crystal; space group; system; functional; result; measured
Ga2AgNaSe4; I-4, #82; element: Ag; a learned potential, harmonic, on a structure that the potential relaxed and DFT didn't; "edge ratio ν_high/ν_low of the lowest-lying vibrational band gap predicted by an ML potential (1 for a gapless spectrum) 1.08; vibrational zero-point energy calculated with a machine learning force field 28.1 meV/atom; vibrational entropy at 298 K by a learned potential 311.2 J/(mol K); Ag-projected average phonon frequency ⟨ω⟩ (ML potential) 69 cm⁻¹; single-axis rms vibrational amplitude of silver at 298 K with a machine learning interatomic potential 0.186 Å"; -
HfH; P4/nmm; element: H; a learned potential, harmonic, on a structure that the potential relaxed and DFT didn't; "edge ratio ν_high/ν_low of the lowest-lying vibrational band gap predicted by an ML potential (1 for a gapless spectrum) 6; vibrational zero-point energy calculated with a machine learning force field 116.6 meV/atom; vibrational entropy at 298 K by a learned potential 42.8 J/(mol K); H-projected average phonon frequency ⟨ω⟩ (ML potential) 1143 cm⁻¹; single-axis rms vibrational amplitude of hydrogen at 298 K with a machine learning interatomic potential 0.129 Å"; -
PbLi4O4; P-43m, #215; -; a learned potential, harmonic, on a structure that the potential relaxed and DFT didn't; "edge ratio ν_high/ν_low of the lowest-lying vibrational band gap predicted by an ML potential (1 for a gapless spectrum) 1.61; vibrational zero-point energy calculated with a machine learning force field 75.6 meV/atom; vibrational entropy at 298 K by a learned potential 143.1 J/(mol K)"; -
WTaH3; P4/nmm, #129; element: H; a learned potential, harmonic, on a structure that the potential relaxed and DFT didn't; "edge ratio ν_high/ν_low of the lowest-lying vibrational band gap predicted by an ML potential (1 for a gapless spectrum) 6.58; vibrational zero-point energy calculated with a machine learning force field 155.2 meV/atom; vibrational entropy at 298 K by a learned potential 83.0 J/(mol K); H-projected average phonon frequency ⟨ω⟩ (ML potential) 1311 cm⁻¹; single-axis rms vibrational amplitude of hydrogen at 298 K with a machine learning interatomic potential 0.126 Å"; -
AlCoSi; Pnma, #62; -; a learned potential, harmonic, on a structure that the potential relaxed and DFT didn't; "edge ratio ν_high/ν_low of the lowest-lying vibrational band gap predicted by an ML potential (1 for a gapless spectrum) 1.03; vibrational zero-point energy calculated with a machine learning force field 53.4 meV/atom; vibrational entropy at 298 K by a learned potential 62.4 J/(mol K)"; -
ZrAsTe; P4/nmm, #129; -; PET-MAD, harmonic (on a structure that the potential relaxed and DFT didn't); "edge ratio ν_high/ν_low of the lowest-lying vibrational band gap predicted by an ML potential (1 for a gapless spectrum) 1; vibrational zero-point energy calculated with a machine learning force field 25.6 meV/atom; vibrational entropy at 298 K by a learned potential 113.1 J/(mol K); harmonic phonon heat capacity at 298 K calculated with a machine-learned potential 71.7 J/(mol K)"; -
TlNaS2O6; R3m, #160; -; a learned potential, harmonic, on a structure that the potential relaxed and DFT didn't; "edge ratio ν_high/ν_low of the lowest-lying vibrational band gap predicted by an ML potential (1 for a gapless spectrum) 1.27; vibrational zero-point energy calculated with a machine learning force field 82.3 meV/atom; vibrational entropy at 298 K by a learned potential 250 J/(mol K)"; -
Na3PO4; Ccc2, #37; -; a learned potential, harmonic, on a structure that the potential relaxed and DFT didn't; "edge ratio ν_high/ν_low of the lowest-lying vibrational band gap predicted by an ML potential (1 for a gapless spectrum) 1.28; vibrational zero-point energy calculated with a machine learning force field 74.2 meV/atom; vibrational entropy at 298 K by a learned potential 165.6 J/(mol K)"; Na3PO4 (P-421c): standard entropy = 41.54 cal/(mol K) (298.15 K, adiabatic calorimetry)
CaAl2O4; P-1; -; a learned potential, harmonic, on a structure that the potential relaxed and DFT didn't; "edge ratio ν_high/ν_low of the lowest-lying vibrational band gap predicted by an ML potential (1 for a gapless spectrum) 1; vibrational zero-point energy calculated with a machine learning force field 83.0 meV/atom; vibrational entropy at 298 K by a learned potential 111.3 J/(mol K)"; CaAl2O4 (orthorhombic): standard entropy = 114 J/(mol K)
CuTl2LiI4; I-42m, #121; element: Cu; PET-MAD, harmonic (on a structure that the potential relaxed and DFT didn't); "edge ratio ν_high/ν_low of the lowest-lying vibrational band gap predicted by an ML potential (1 for a gapless spectrum) 1.18; vibrational zero-point energy calculated with a machine learning force field 15.5 meV/atom; vibrational entropy at 298 K by a learned potential 440.8 J/(mol K); harmonic phonon heat capacity at 298 K calculated with a machine-learned potential 195.2 J/(mol K); Cu-projected average phonon frequency ⟨ω⟩ (ML potential) 86 cm⁻¹; single-axis rms vibrational amplitude of copper at 298 K with a machine learning interatomic potential 0.198 Å"; -
PbBa2BrCl5; Cm, #8; -; a learned potential, harmonic, on a structure that the potential relaxed and DFT didn't; "edge ratio ν_high/ν_low of the lowest-lying vibrational band gap predicted by an ML potential (1 for a gapless spectrum) 1; vibrational zero-point energy calculated with a machine learning force field 21.5 meV/atom; vibrational entropy at 298 K by a learned potential 388.8 J/(mol K)"; -
LaBC5; I41md, #109; -; PET-MAD, harmonic (on a structure that the potential relaxed and DFT didn't); "edge ratio ν_high/ν_low of the lowest-lying vibrational band gap predicted by an ML potential (1 for a gapless spectrum) 1.21; vibrational zero-point energy calculated with a machine learning force field 116.6 meV/atom; vibrational entropy at 298 K by a learned potential 81.9 J/(mol K); harmonic phonon heat capacity at 298 K calculated with a machine-learned potential 92.4 J/(mol K)"; -
Sn2CuTl3S6; P63, #173; -; a learned potential, harmonic, on a structure that the potential relaxed and DFT didn't; "edge ratio ν_high/ν_low of the lowest-lying vibrational band gap predicted by an ML potential (1 for a gapless spectrum) 1.13; vibrational zero-point energy calculated with a machine learning force field 29.0 meV/atom; vibrational entropy at 298 K by a learned potential 474 J/(mol K)"; -
Ta2NiH2; I4cm; element: H; a learned potential, harmonic, on a structure that the potential relaxed and DFT didn't; "edge ratio ν_high/ν_low of the lowest-lying vibrational band gap predicted by an ML potential (1 for a gapless spectrum) 4.36; vibrational zero-point energy calculated with a machine learning force field 107.0 meV/atom; vibrational entropy at 298 K by a learned potential 108.0 J/(mol K); H-projected average phonon frequency ⟨ω⟩ (ML potential) 1212 cm⁻¹; single-axis rms vibrational amplitude of hydrogen at 298 K with a machine learning interatomic potential 0.129 Å"; -
Ba3CaMn3O9; P-6m2; -; PET-OMat, harmonic, on a structure that the potential relaxed and DFT didn't; "edge ratio ν_high/ν_low of the lowest-lying vibrational band gap predicted by an ML potential (1 for a gapless spectrum) 1; vibrational zero-point energy calculated with a machine learning force field 53.4 meV/atom; vibrational entropy at 298 K by a learned potential 389 J/(mol K)"; -
ZrS3C2N2; P-1, #2; -; a learned potential, harmonic, on a structure that the potential relaxed and DFT didn't; "edge ratio ν_high/ν_low of the lowest-lying vibrational band gap predicted by an ML potential (1 for a gapless spectrum) 1.05; vibrational zero-point energy calculated with a machine learning force field 82.2 meV/atom; vibrational entropy at 298 K by a learned potential 204.0 J/(mol K)"; -
Tl2Cu2ZrS4; C2/m; element: Tl; a learned potential, harmonic, on a structure that the potential relaxed and DFT didn't; "edge ratio ν_high/ν_low of the lowest-lying vibrational band gap predicted by an ML potential (1 for a gapless spectrum) 1; vibrational zero-point energy calculated with a machine learning force field 29.5 meV/atom; vibrational entropy at 298 K by a learned potential 347.4 J/(mol K); Tl-projected average phonon frequency ⟨ω⟩ (ML potential) 45 cm⁻¹; single-axis rms vibrational amplitude of thallium at 298 K with a machine learning interatomic potential 0.148 Å"; -
TiZrHf4; P-6m2, #187; -; PET-OMat, harmonic (on a structure that the potential relaxed and DFT didn't); "edge ratio ν_high/ν_low of the lowest-lying vibrational band gap predicted by an ML potential (1 for a gapless spectrum) 1; vibrational zero-point energy calculated with a machine learning force field 21.0 meV/atom; vibrational entropy at 298 K by a learned potential 254.4 J/(mol K); harmonic phonon heat capacity at 298 K calculated with a machine-learned potential 145.2 J/(mol K)"; -
BeMn2B2; P4/mbm, #127; -; a learned potential, harmonic, on a structure that the potential relaxed and DFT didn't; "edge ratio ν_high/ν_low of the lowest-lying vibrational band gap predicted by an ML potential (1 for a gapless spectrum) 1.03; vibrational zero-point energy calculated with a machine learning force field 88.5 meV/atom; vibrational entropy at 298 K by a learned potential 56.0 J/(mol K)"; -
AgKSe; P4/nmm, #129; element: Ag; PET-MAD, harmonic (on a structure that the potential relaxed and DFT didn't); "edge ratio ν_high/ν_low of the lowest-lying vibrational band gap predicted by an ML potential (1 for a gapless spectrum) 1; vibrational zero-point energy calculated with a machine learning force field 18.0 meV/atom; vibrational entropy at 298 K by a learned potential 140.1 J/(mol K); harmonic phonon heat capacity at 298 K calculated with a machine-learned potential 73.2 J/(mol K); Ag-projected average phonon frequency ⟨ω⟩ (ML potential) 62 cm⁻¹; single-axis rms vibrational amplitude of silver at 298 K with a machine learning interatomic potential 0.165 Å"; -
Ba5Zr5Ge2S19; P21/m; -; a learned potential, harmonic, on a structure that the potential relaxed and DFT didn't; "edge ratio ν_high/ν_low of the lowest-lying vibrational band gap predicted by an ML potential (1 for a gapless spectrum) 1; vibrational zero-point energy calculated with a machine learning force field 35.0 meV/atom; vibrational entropy at 298 K by a learned potential 1051 J/(mol K)"; -
AlWTi2; Fm-3m, #225; -; a learned potential, harmonic, on a structure that the potential relaxed and DFT didn't; "edge ratio ν_high/ν_low of the lowest-lying vibrational band gap predicted by an ML potential (1 for a gapless spectrum) 1.07; vibrational zero-point energy calculated with a machine learning force field 40.4 meV/atom; vibrational entropy at 298 K by a learned potential 109.6 J/(mol K)"; -
ZnBeIr2; Fm-3m, #225; element: Zn; a learned potential, harmonic, on a structure that the potential relaxed and DFT didn't; "edge ratio ν_high/ν_low of the lowest-lying vibrational band gap predicted by an ML potential (1 for a gapless spectrum) 1.52; vibrational zero-point energy calculated with a machine learning force field 38.4 meV/atom; vibrational entropy at 298 K by a learned potential 122.0 J/(mol K); Zn-projected average phonon frequency ⟨ω⟩ (ML potential) 237 cm⁻¹; single-axis rms vibrational amplitude of zinc at 298 K with a machine learning interatomic potential 0.071 Å"; -
Fe2GdH6; Fm-3m, #225; element: H; PET-OMat, harmonic, on a structure that the potential relaxed and DFT didn't; "edge ratio ν_high/ν_low of the lowest-lying vibrational band gap predicted by an ML potential (1 for a gapless spectrum) 1.22; vibrational zero-point energy calculated with a machine learning force field 119.8 meV/atom; vibrational entropy at 298 K by a learned potential 130.5 J/(mol K); H-projected average phonon frequency ⟨ω⟩ (ML potential) 875 cm⁻¹; force constant averaged over H atoms (ML potential) 57 N/m; single-axis rms vibrational amplitude of hydrogen at 0 K with a machine learning interatomic potential 0.1647 Å"; -
Cs2AgGaF6; C2/m; -; a learned potential, harmonic, on a structure that the potential relaxed and DFT didn't; "edge ratio ν_high/ν_low of the lowest-lying vibrational band gap predicted by an ML potential (1 for a gapless spectrum) 1.04; vibrational zero-point energy calculated with a machine learning force field 38.6 meV/atom; vibrational entropy at 298 K by a learned potential 348 J/(mol K)"; -
ZrPbBa2O6; P4/mbm, #127; -; a learned potential, harmonic, on a structure that the potential relaxed and DFT didn't; "edge ratio ν_high/ν_low of the lowest-lying vibrational band gap predicted by an ML potential (1 for a gapless spectrum) 1.15; vibrational zero-point energy calculated with a machine learning force field 51.2 meV/atom; vibrational entropy at 298 K by a learned potential 258 J/(mol K)"; -
Sn2Mg2Sr; I4/mmm, #139; element: Sr; a learned potential, harmonic, on a structure that the potential relaxed and DFT didn't; "edge ratio ν_high/ν_low of the lowest-lying vibrational band gap predicted by an ML potential (1 for a gapless spectrum) 1.1; vibrational zero-point energy calculated with a machine learning force field 25.6 meV/atom; vibrational entropy at 298 K by a learned potential 198.0 J/(mol K); Sr-projected average phonon frequency ⟨ω⟩ (ML potential) 80 cm⁻¹; single-axis rms vibrational amplitude of strontium at 298 K with a machine learning interatomic potential 0.125 Å"; -
OsMgCaH6; F-43m, #216; element: H; a learned potential, harmonic, on a structure that the potential relaxed and DFT didn't; "edge ratio ν_high/ν_low of the lowest-lying vibrational band gap predicted by an ML potential (1 for a gapless spectrum) 1.03; vibrational zero-point energy calculated with a machine learning force field 151.1 meV/atom; vibrational entropy at 298 K by a learned potential 116.1 J/(mol K); H-projected average phonon frequency ⟨ω⟩ (ML potential) 1128 cm⁻¹; single-axis rms vibrational amplitude of hydrogen at 298 K with a machine learning interatomic potential 0.163 Å"; -
PdNa2Te; Cmcm, #63; element: Na; PET-OMAD, harmonic (on a structure that the potential relaxed and DFT didn't); "edge ratio ν_high/ν_low of the lowest-lying vibrational band gap predicted by an ML potential (1 for a gapless spectrum) 1; vibrational zero-point energy calculated with a machine learning force field 21.8 meV/atom; vibrational entropy at 298 K by a learned potential 171.2 J/(mol K); harmonic phonon heat capacity at 298 K calculated with a machine-learned potential 96.8 J/(mol K); Na-projected average phonon frequency ⟨ω⟩ (ML potential) 133 cm⁻¹; single-axis rms vibrational amplitude of sodium at 298 K with a machine learning interatomic potential 0.176 Å"; -
MgNaBO3; P213, #198; element: Na; a learned potential, harmonic, on a structure that the potential relaxed and DFT didn't; "edge ratio ν_high/ν_low of the lowest-lying vibrational band gap predicted by an ML potential (1 for a gapless spectrum) 1.04; vibrational zero-point energy calculated with a machine learning force field 90.9 meV/atom; vibrational entropy at 298 K by a learned potential 98.4 J/(mol K); Na-projected average phonon frequency ⟨ω⟩ (ML potential) 184 cm⁻¹; single-axis rms vibrational amplitude of sodium at 298 K with a machine learning interatomic potential 0.114 Å"; -
CaSr3Li4As4; P63/mmc, #194; -; a learned potential, harmonic, on a structure that the potential relaxed and DFT didn't; "edge ratio ν_high/ν_low of the lowest-lying vibrational band gap predicted by an ML potential (1 for a gapless spectrum) 1.24; vibrational zero-point energy calculated with a machine learning force field 37.1 meV/atom; vibrational entropy at 298 K by a learned potential 383 J/(mol K)"; -
Cu3NaSe2; P-3m1, #164; element: Cu; PET-OMAD, harmonic (on a structure that the potential relaxed and DFT didn't); "edge ratio ν_high/ν_low of the lowest-lying vibrational band gap predicted by an ML potential (1 for a gapless spectrum) 1.15; vibrational zero-point energy calculated with a machine learning force field 24.7 meV/atom; vibrational entropy at 298 K by a learned potential 252.6 J/(mol K); harmonic phonon heat capacity at 298 K calculated with a machine-learned potential 142.8 J/(mol K); Cu-projected average phonon frequency ⟨ω⟩ (ML potential) 142 cm⁻¹; single-axis rms vibrational amplitude of copper at 298 K with a machine learning interatomic potential 0.158 Å"; -